Calculated properties

diamond-cubic Ge in Fd-3m, vacancy–fluorine defect pair (V_Ge–F_i) by HSE06 -> association energy (energy released on pairing) for V_Ge^0 + F_i^+ → (V_Ge-F_i)^+ 1.71 eV, association energy (energy released on pairing) for V_Ge^- + F_i^+ → (V_Ge-F_i)^0 1.83 eV, association energy (energy released on pairing) for V_Ge^0 + F_i^- → (V_Ge-F_i)^- 1.58 eV, association energy (energy released on pairing) for V_Ge^- + F_i^- → (V_Ge-F_i)^2- 1.22 eV, association energy (energy released on pairing) for V_Ge^2- + F_i^- → (V_Ge-F_i)^3- 0.81 eV
Sc4AsSeS2 in P2/m by r2SCAN -> plasma frequency ω_p 4.11 eV, root-mean-square Fermi velocity 5.25 ×10⁵ m/s, product of resistivity and mean free path 16.2 ×10⁻¹⁶ Ω m², minimum plasma energy ħω_p 3.75 eV, largest principal value of ω_p 4.37 eV, ρλ product along the best axis 14.7 ×10⁻¹⁶ Ω m²
Ra2PoO in P4/nmm by r²SCAN+rVV10 -> conduction-band density-of-states effective mass 0.41 m_e, CB effective density of states at room temperature 6.6e+18 cm⁻³, energy distance from the lowest conduction band to the next 0.10 eV, m_h* 0.96 m_e, density-of-states mass m_d* for holes 2.9 m_e, hole effective density of states (Nv) at room temperature 1.2e+20 cm⁻³
MgTiRhAl in F-43m by PBEsol -> electron effective mass m* 1.33 m_e
Y4MgAg2Zn in R-3m by r2SCAN -> spectral reflectance R(λ) at 450 nm 42 %, spectral reflectance R(λ) at 550 nm 46 %, spectral reflectance R(λ) at 633 nm 48 %, spectral reflectance R(λ) at 650 nm 49 %
YRh3Si2 in Imma by r2SCAN -> unscreened Drude ħω_p 2.72 eV, minimum Drude plasma frequency over polarization directions 1.89 eV, ħω of the lowest plasmon 19.23 eV, solar absorptivity of the opaque material 46 %, T_vis of a 10 nm film 24 %, width of the hyperbolic region 0.00 eV
Cu2ZrTeS2 in C2/m, electrons in the conduction band by r²SCAN+SOC (remark: The undoped crystal's own electrons and holes change the coefficient by 10 μV/K or more up to 10¹⁸ per cm³ at 300 K, up to 10¹⁹ at 600 K and up to 10²⁰ at 900 K, and the second set's often at heavier doping and lower temperature too. Those values, of which some even have their sign reversed, hang on the gap, and on giving electrons and holes the same relaxation time. r2SCAN usually makes a gap too narrow. HSE06 gives these bands a gap of 0.65 eV) -> Seebeck coefficient α for a doping density of 1e+18/cm³ at room temperature -434 uV/K, Seebeck coefficient α for a doping density of 1e+19/cm³ at room temperature -284 uV/K, Seebeck coefficient α for a doping density of 1e+20/cm³ at room temperature -117 uV/K, Seebeck coefficient α for a doping density of 1e+21/cm³ at room temperature -11 uV/K
Gd5Ru2O12 in C2/m, neutral Ru vacancy, Ru-rich by r2SCAN -> unrelaxed E_form 9.10 eV, Δμ_tot 2.2 μ_B
BaMoO2F in P4/mmm by r²SCAN+U -> largest atom-resolved magnetic moment 1.64 μ_B, spontaneous magnetization 0.00 T, FM stabilisation energy against the most favourable competing order -224 meV per magnetic atom
K2(NO2)(NO3) in P-1 by r2SCAN -> bulk elastic modulus 18 GPa
melt-quenched amorphous Si0.46C0.25N0.19H0.1 (ρ = 2.580 g/cm³) by r²SCAN+rVV10 (remark: a learned potential made the glass; this method failed its lab check; its conductivities tend to be low) -> Allen-Feldman thermal conductivity at 600 K 1.30 W/m-K
EuFe4Cm3O12 in Pm by r²SCAN+U -> electron effective mass m* 19.00 m_e
AuSbSe2 in R-3m by LC-ωPBE -> theoretical E_g^dir 5.995 eV
Ca2NiIr4P3 in P-4m2 by r2SCAN -> bulk elastic modulus 183 GPa
Ba4CaNb3O12 in Im-3m by r2SCAN -> Ba 5p electron count per atom (filled states) 5.9, occupied Ba 5p band centre relative to E_F -13.86 eV, Nb 4d electron count per atom (filled states) 2.7, occupied Nb 4d band centre relative to E_F -6.25 eV, O 2p electron count per atom (filled states) 5.0, occupied O 2p band centre relative to E_F -5.08 eV
Ti4Pt2B9 in P3m1 by PBEsol -> net spin moment 0.00 μ_B/atom
Tl2BeBr4 in P21/m by r²SCAN+rVV10 -> formation energy per atom -1.07 eV atom⁻¹
AlxGa1−xAs (x = 0.3125)/AlAs1−xPx (x = 0.125) heterostructure on a (001) GaAs substrate by HSE06+SOC -> electron barrier from the first layer into the second layer -0.201 eV, hole barrier from the first layer into the second layer 0.457 eV, theoretical bandgap of the first layer 1.718 eV, theoretical bandgap of the second layer 1.974 eV
BaLaPd2Sb2 in P-3m1 by r2SCAN -> volumetric mass density 7.26 g/cm³, E_hull (compound itself excluded from the hull) -21 meV/atom, cohesive energy of the solid 4.38 eV atom⁻¹, N(E_F) 0.27 per eV per atom
LiTlPaCl6 in P-31c by r²SCAN+rVV10 -> energy above the hull (EAH) 23 meV/atom, cohesive energy of the solid 4.09 eV atom⁻¹, volumetric mass density 4.03 g/cm³, formation energy with SOC -1.987 eV atom⁻¹
Ti6Ga2C in P4/mmm by PET-OMat-S (machine-learned potential) -> formation energy per atom -0.50 eV atom⁻¹
ZrRhIn in P-62m by r2SCAN -> optical absorption per unit volume of a small spherical particle in water between 400 and 700 nm 11 μm²/μm³, optical absorption per unit volume of a small spherical particle in water between 700 and 1350 nm 5.1 μm²/μm³
ScInSe2 in P63/mmc by TASK (remark: doubtful) -> electron effective mass m* 0.41 m_e
Sc6CoIn2 in P-62m by r2SCAN -> color coordinate L* 73, a* 5, CIE b* 0.00, chroma (C*_ab) 5
CaTiVCo2Sb3 in P3m1 by r2SCAN -> formation energy per atom -0.57 eV atom⁻¹
Cu4Au4Zn3 in Immm by r2SCAN -> unscreened Drude ħω_p 7.96 eV, minimum Drude plasma frequency over polarization directions 7.41 eV, localised surface plasmon Q factor (−ε_1/ε_2) for 633 nm light 2.9, solar absorptivity of the opaque material 18 %, T_vis of a 10 nm film 46 %, width of the hyperbolic region 0.00 eV
Bi3SbTe6 in R-3m by HSE06 -> theoretical band gap 0.71 eV
MoB2O6 in Pmn21 by r2SCAN -> shear elastic modulus 15 GPa, modulus of elasticity in tension 34 GPa
V2NiGa in F-43m by r2SCAN (remark: the magnetic order is undecided) -> largest atom-resolved magnetic moment 1.50 μ_B, spontaneous magnetization 0.00 T, absolute DOS spin polarization at E_F 0.00 %, FM stabilisation energy against the most favourable competing order -15 meV per magnetic atom
CrHfTe4 in P2/m by r²SCAN+DMFT at 600 K with a fixed double counting -> spectral weight on magnetic ions normalised to the total at the poorer edge of the DMFT energy gap, assigned 0 if there is no gap or a broad band sets it 0.00 %, mean persistent Cr moment (DMFT) 3.17 μ_B
SrZnOTe in Pnma by r2SCAN -> K/G 2.17, longitudinal acoustic velocity 4.02 km/s, v_t 2.15 km/s, average acoustic velocity 2.40 km/s, characteristic Debye temperature Θ 248 K, κ_ph,min 0.56 W/m-K
RbScGeSe3 in P21/m by r²SCAN+rVV10 -> single-crystal elastic constant C44 24.1 GPa, single-crystal elastic constant C55 12.7 GPa, single-crystal elastic constant C66 20.6 GPa, single-crystal elastic constant C15 -1.9 GPa, single-crystal elastic constant C25 -0.3 GPa, single-crystal elastic constant C35 5.5 GPa